Compound  Symmetry  Case  Theory  Remark  Result
I11 K2 P7  P1  -  r2SCAN+rVV10  -  average volume per atom 39.1 A^3/atom
MoF$_{5}$ (molybdenum pentafluoride)  C2/m  -  MS2  -  calculated smallest direct gap 1.09 eV
Ce1 Sc1 Si1  I4/mmm  -  DFT (r2SCAN)  -  average interband ε₂ between 800 and 2500 nm 20
Rb$_{2}$S (rubidium sulfide)  Pnma  -  r2SCAN and r2SCAN+rVV10  -  highest longitudinal-optic (LO) polar mode frequency 229 cm⁻¹
Au4 Ba1 Pt1  Cmmm  at a pressure of 2 GPa  DFT (r2SCAN)  -  distance from gold to the furthest atom in its first coordination sphere 3.383 angstrom; ΔV/V$_{0}$ -1.861 %
Mo4 Se3 Te5  Cm  -  rev-vdW-DF2  -  electron effective mass m* 0.57 m0
B1 Ba2 Br1 O3  P-3m1  Ba vacancy defect (Vac$_{Ba}$), crystallographic site 2d, x/a = 1/3, y/b = 2/3, z/c = 0.07  DD-RSH-CAM  -  transition level ε(-/0) measured down from the CBM 5.68 eV; transition level ε(2-/-) measured from the VBM 2.33 eV; transition level ε(2-/-) measured down from the CBM 4.54 eV
LaSb (lanthanum antimonide)  P4/mmm  -  r2SCAN+rVV10  -  g(E$_{F}$) 0.34 per eV per atom
ZnGa$_{2}$S$_{4}$ (zinc thiogallate)  P-42m  -  r2SCAN shifted to the HSE06 gap  -  n$_{o}$(589 nm) 2.43; refractive index n$_{c}$ at 589 nm 2.45
Al2 C1 Te1  I-42d  -  DFT (r2SCAN)  -  Al RMS displacement per axis at 298 K 0.079 angstrom; C RMS displacement per axis at 298 K 0.074 angstrom; Te RMS displacement per axis at 298 K 0.075 angstrom
PbB4O7  Pmn21  interstitial Pb  r2SCAN with HSE06 band edges  further charges may be stable  number of unpaired electrons (q = +4) 0.00; number of unpaired electrons (q = +2) 0.00; number of unpaired electrons (q = +1) 1; number of unpaired electrons (q = 0) 0.00
Pd2 Rh1  Immm  -  DFT (r2SCAN)  -  g(E$_{F}$) 0.69 per eV per atom
CsXeF$_{7}$ (cesium heptafluoroxenate)  P2$_{1}$3  -  DFT (r2SCAN)  -  position of the strongest infrared absorption band 475 cm⁻¹; absolute infrared intensity of the most intense band 1618 km/mol; sum of infrared (IR) band intensities 2273 km/mol; highest longitudinal-optic (LO) polar mode frequency 568 cm⁻¹
Ag1 Ca1 Mg4  Pmma  (001) surface plane, terminated by Ca over 2 Mg  DFT (r2SCAN)  -  surface formation energy 0.70 J/m^2
zircon-type calcium chromate (110)/hexagonal zinc oxide (10-10) junction  -  -  r2SCAN+rVV10  -  work of separation W$_{sep}$ 0.719 J/m^2; shortest interatomic distance across the interface 1.99 angstrom; dipole-induced potential shift at the interface -0.0443 eV
TlC$_{3}$H$_{2}$Se  P-1  -  DFT (r2SCAN)  -  elastic stiffness C24 1.0 GPa; elastic stiffness C25 1.1 GPa; elastic stiffness C26 -0.1 GPa; elastic stiffness C34 6.0 GPa; elastic stiffness C35 4.0 GPa; elastic stiffness C36 2.4 GPa
C$_{3}$H$_{4}$LiN$_{7}$O  P-1  at T = 300 K  r2SCAN+rVV10  -  median v$_{g}$ (heat carriers, lowest-κ direction) 1.6 km/s
Al1 C2 Se1 Ti4  P-6m2  -  PET-MAD-S 1.6 (machine-learned potential)  -  average volume per atom 13.7 A^3/atom
Br1 Cs2 I5 U1  Cm  -  hybrid DFT (HSE06)  -  calculated smallest direct gap 2.71 eV
RuPtP  Pnma  -  DFT (r2SCAN)  -  N_4d(E$_{F}$) of Ru in states/(eV·Ru atom) 0.53; N_5d(E$_{F}$) of Pt in states/(eV·Pt atom) 0.18; N_3p(E$_{F}$) of P in states/(eV·P atom) 0.080
C10H11Cl4GaN2  Cmc21  -  hybrid DFT (HSE06)  -  calculated smallest direct gap 4.69 eV; calculated band gap in the presence of spin-orbit coupling 4.63 eV
Fe$_{3}$Se$_{4}$ (triiron tetraselenide)  P-1  -  DFT (r2SCAN)  -  mean Bader effective charge Q$_{B}$ of Fe 0.82 e; mean Bader effective charge Q$_{B}$ of Se -0.62 e
Co1 Ni2 O24 P6 V3  P1  -  r2SCAN+U  -  bulk modulus divided by modulus of rigidity 2.50; longitudinal speed of sound 7.95 km/s; transverse sound velocity 4.06 km/s; average acoustic velocity 4.55 km/s; Θ$_{D}$ 596 K; minimum lattice thermal conductivity 1.7 W/m-K
As2 Bi1 Sc6 Te3  C2/m  -  DFT (r2SCAN)  -  reflectance dip wavelength 580 nm; R$_{min}$ at the reflectivity dip 33 %